First-principles data

| Compound | Symmetry | Functional | Result | experiment |
|---|---|---|---|---|
| LiSbS₂ | C2/c | r²SCAN | energy above the hull (EAH) 15 meV atom⁻¹; cohesive energy of the solid 3.28 eV per atom; density 3.71 g/cc; formation energy with SOC -0.766 eV per atom | - |
| Rb₂NaU₂O₇ | Cmcm | r2SCAN+U | energy above the hull (EAH) 66 meV atom⁻¹; density 6.19 g/cc | - |
| P (elemental phosphorus) | C2/m | r2SCAN+rVV10 | energy above the hull (EAH) 171 meV atom⁻¹; cohesive energy of the solid 3.38 eV per atom; density 1.99 g/cc | P (white (cubic), I-43m): density 1.82 g/cm³; P (white, I-43m): cohesive energy 75.18 kcal/mol (atomisation enthalpy at 298 K) |
| BaSr3Cu8(BO3)8 | P222 | r²SCAN | energy above the hull (EAH) 36 meV atom⁻¹; cohesive energy of the solid 5.65 eV per atom; density 4.12 g/cc | - |